Simulation summary

## monoclinic C₂HAgN₄O₂ (P2₁/c, No. 14)
r2SCAN+rVV10 results
C11: 27.8 GPa
C12: 15.3 GPa
C13: 12.6 GPa
C22: 75.2 GPa
C23: 39.0 GPa
C33: 62.7 GPa

## orthorhombic CaAu₃Ga₂ intermetallic (Cmmm, No. 65)
r2SCAN+SOC results
cell volume per atom: 19.2 Å³ per atom

## Ba2GeIr3O12 (R-3m)
DFT (r2SCAN) results
cell volume per atom: 13.5 Å³ per atom

## tetragonal ScNbRu₂ intermetallic (P4/mmm, No. 123)
DFT (r2SCAN) results
imaginary part of the interband dielectric function at 3 eV: 21
imaginary part of the interband dielectric function at 5 eV: 17

## monoclinic Li₂Ti₃O₇ (lithium trititanate) (P2₁/m, No. 11), hole carriers
r2SCAN + spin-orbit coupling results
remark: The holes are so heavy that they may hop rather than move in bands, which the calculation assumes
thermoelectric power (TEP) at 600 K with doping of 1e+18 per cubic centimetre: 829 μV/K
thermoelectric power (TEP) at 600 K with doping of 1e+19 per cubic centimetre: 630 μV/K
thermoelectric power (TEP) at 600 K with doping of 1e+20 per cubic centimetre: 432 μV/K
thermoelectric power (TEP) at 600 K with doping of 1e+21 per cubic centimetre: 234 μV/K

## hexagonal Xe (xenon) (P6₃/mmc, No. 194)
r2SCAN+D3(BJ) results
lowest optical phonon frequency at Γ (imaginary shown as negative): 19.67 cm^-1

## monoclinic NbSe (niobium monoselenide) (C2/m, No. 12)
r2SCAN+rVV10 results
formation enthalpy: -0.86 eV atom⁻¹

## monoclinic Cu₂MnSnSe₃S (Cm, No. 8)
DFT (r2SCAN) results
splitting between the top valence band and the next same-spin band: 0.01 eV